CaGe(BO$_{3}$)$_{2}$ (R$\bar{3}$)
functional: r²SCAN
cell volume (hexagonal axes): 300.3 Å³
number of formula units Z: 3

RuIrCu$_{2}$Al$_{2}$ (Fmm2)
functional: PET-OMat-S (machine-learned potential)
volume of the unit cell (24 atoms): 333.2 Å³

NbMoCo$_{5}$Al (Amm2)
functional: PBEsol
conventional cell volume (16 atoms): 189.0 Å³

VPtSe₄ (C2/m, no. 12)
functional: r2SCAN+rVV10
unit cell volume: 252.4 Å³
number of atoms in the cell: 12
volume per atom: 21.04 Å³